First-principles data

Sr2IrAl3 (P63/mmc) | r2SCAN | Al quadrupolar coupling constant CQ (absolute value): 9.78 MHz | position of the highest-frequency peak in the aluminum NQR spectrum: 2.86 MHz
Nb3IBr7 (P3m1) | HSE06 | computed band gap: 1.15 eV
orthorhombic NH4BF4 | r2SCAN+rVV10 | effective hole mass parallel to a: 20 m_e | c-axis hole mass mh,c: 22 m_e | mh* along b: 29 m_e
Li3CrV4O8 (C2/m) | r2SCAN+U (remark: the magnetic order is undecided) | largest atomic magnetic moment: 2.41 μ_B | volume magnetization μ0M: 0.00 T
KHgBr2Cl (P21/m) | r2SCAN with spin–orbit coupling | spin splitting of the valence band: 0.00 meV | valence-band spin-splitting constant: 0.00 eV Å | magnitude of the conduction-band spin splitting: 0.00 meV | k-linear conduction-band spin-splitting coefficient: 0.00 eV Å
YTa(PO4)2(SO4) (Cc) | r2SCAN (remark: signs depend on the cell's orientation) | electro-optic tensor element r11: -2.85 pm/V | electro-optic tensor element r33: 1.67 pm/V | electro-optic tensor element r21: 1.24 pm/V | electro-optic tensor element r23: -1.17 pm/V | electro-optic tensor element r42: -0.83 pm/V | electro-optic tensor element r13: -0.68 pm/V
CaAgZn4 (F-43m) | HSE06 | density of states within about 0.4 eV of the Fermi energy: 0.346 states/eV per atom
MgHfPd2Bi2 (I-42d) | r2SCAN with spin–orbit coupling (remark: The undoped crystal's own electrons and holes change the coefficient by 10 μV/K or more up to 10¹⁹ per cm³ at 300 K, up to 10²⁰ at 600 K and up to 10²⁰ at 900 K, and the second set's often at heavier doping and lower temperature too. Those values hang on the overlap, and on giving electrons and holes the same relaxation time. HSE06 gives these bands no gap) | S_undoped(300 K) with DOS scattering: 27 μV K⁻¹ | S_undoped(600 K) with DOS scattering: 32 μV K⁻¹ | S_undoped(900 K) with DOS scattering: 39 μV K⁻¹
Ba4LaCrTi4O15 (Cmmm) | r2SCAN | average chromium spin moment with its induced spin polarisation included: 2.92 μ_B
Ba4PdGa4 (P42/nmc) | r2SCAN | volume: 32.3 Å³/atom
HgCoC4N4Se4 (I-4), (001) plane strained biaxially by +1.6% | TPSS | maximum local spin moment: 2.531 μ_B
Au8In2Bi (P-1) | r2SCAN | Vzz(In): 8.94 ×10²¹ V/m² | In-site field-gradient asymmetry parameter: 0.27 | In quadrupolar coupling constant CQ (absolute value): 167 MHz | position of the highest-frequency peak in the indium NQR spectrum: 27.6 MHz | Vzz(Bi): -23.3 ×10²¹ V/m² | Bi-site field-gradient asymmetry parameter: 0.98
LiCa2LaSe4 (P2/m) | r2SCAN+rVV10 shifted to the HSE06 gap | computed onset energy in excess of the band gap Eg: 1.00 eV | E_onset (direct absorption, α = 10/μm): 3.44 eV | direct contribution to the absorption coefficient at 589 nm: 0.00 per μm | ideal solar cell efficiency for a 0.5 μm thick absorber with direct absorption only: 3.2 %
Y2Re3Si5 (P4/mnc) | r2SCAN | ΔEf: -0.63 eV atom⁻¹
La3IrIn2 (Cmmm) | r2SCAN | computed band gap: 0.00 eV
KAg2BiF8 (P-1) | r2SCAN | electron effective mass m*: 16.00 m_e
Ti2NbCu2Zn2 (C2/m) | r2SCAN | Nb quadrupolar coupling constant CQ (absolute value): 13.7 MHz | position of the highest-frequency peak in the niobium NQR spectrum: 2.12 MHz | Vzz(Cu): 2.08 ×10²¹ V/m² | Cu-site field-gradient asymmetry parameter: 0.54 | Cu quadrupolar coupling constant CQ (absolute value): 11.1 MHz | position of the highest-frequency peak in the copper NQR spectrum: 5.79 MHz
NaLaIn2Br6 (R3) | r2SCAN+rVV10 | conduction-band density-of-states effective mass: 18 m_e | CB effective density of states at 300 K: 1.9e+21 cm⁻³ | energy separation to the next conduction band: 0.05 eV | effective mass (holes): 4.6 m_e | mh* (DOS): 7.4 m_e | valence band effective density of states Nv at 300 K: 5.1e+20 cm⁻³
Ca8Pd2Ga (Cm) | r2SCAN | volume: 30.9 Å³/atom
LiLaPH (P4/nmm) | r2SCAN shifted to the HSE06 gap | computed onset energy in excess of the band gap Eg: 0.23 eV | E_onset (direct absorption, α = 10/μm): 2.03 eV | direct contribution to the absorption coefficient at 589 nm: 19 per μm | ideal solar cell efficiency for a 0.5 μm thick absorber with direct absorption only: 24.0 %
Mo0.5W0.5Te2/PtTeS bilayer | HSE06 with r2SCAN's spin-orbit shift (remark: unreliable, as it has next to no gap) | computed energy gap of the bottom layer: 1.230 eV | computed energy gap of the top layer: 1.286 eV
2H-MoS2, V_{Mo}–Nb_{Mo} | HSE06 (remark: Nb_Mo–v_Mo(-3) may not be converged; shallow levels aren't counted) | lowest stable charge state: -3 e
K3DyAs2S8 (C2/c), (110) surface plane, terminated by K over As | r2SCAN+rVV10 | surface formation energy: 0.42 J/m^2
SiP2O7 (P63/m) | GW (G0W0@r2SCAN) | computed band gap: 10.07 eV